Task: estimate the DFT (PBE) result for TeMoO6 (P4mm) (remark: doubtful).
Answer: cell volume (Z = 1) 112.2 Å³

Task: estimate the DFT (r2SCAN) result for KDyO2 (R-3m).
Answer: cell volume (hexagonal axes, 12 atoms) 191.8 Å³

Q: What does hybrid DFT (HSE06) give for In2Te (C2/m)?
A: The cell volume is 379.5 Å³ and the number of formula units Z is 4.

Q: What does DFT (r2SCAN) give for V2CTe (P63/mmc)?
A: The cell volume is 110.8 Å³, the number of formula units Z is 2 and the volume per atom is 13.85 Å³.

Task: estimate the DFT (PBEsol) result for Li2ScTlS2Se2 (P1).
Answer: cell volume 195.6 Å³, number of formula units Z 1 and volume per atom 24.45 Å³

Q: What does EAM (force field) give for FeNi8Ag2 (C2/m)?
A: The cell volume is 272.8 Å³ and the number of formula units Z is 2.

Task: estimate the PET-OMat-S+D3(BJ) (machine-learned potential) result for 3R-indium monoselenide.
Answer: cell volume (hexagonal axes) 351.5 Å³ and number of formula units Z 6

Q: What does DFT (r2SCAN) give for Zr3TiS (Pm-3m)?
A: The cell volume is 111.2 Å³ and the number of formula units Z is 1.

Task: estimate the DFT (r2SCAN) result for TlNbV2O8 (Pnma).
Answer: cell volume (48 atoms) 754.1 Å³ and volume per atom 15.71 Å³

Task: estimate the WC result for RbSrMg4 (F-43m).
Answer: cell volume (Z = 4) 782.4 Å³

Q: What does DFT (PBEsol) give for ScMnGe (Pnma) (remark: not the ground state)?
A: The cell volume is 189.7 Å³ and the number of formula units Z is 4.

Task: estimate the DFT (r2SCAN) result for InScN2 (P-6m2).
Answer: cell volume 56.27 Å³, number of formula units Z 1 and volume per atom 14.07 Å³

Task: estimate the DFT (r2SCAN) result for SrCaFe3RuSi4 (P4/nmm).
Answer: cell volume 341.4 Å³ and number of atoms in the cell 20

Task: estimate the DFT (PBEsol) result for Cs2PdSe2 (Immm).
Answer: cell volume 312.5 Å³, number of atoms in the cell 10 and volume per atom 31.25 Å³

Q: What does DFT (PBEsol) give for PdCrO2 (C2/m)?
A: The cell volume (8 atoms) is 86.55 Å³ and the volume per atom is 10.82 Å³.

Task: estimate the BEEF-vdW result for TiMo (I4/mmm).
Answer: cell volume (Z = 8) 258.9 Å³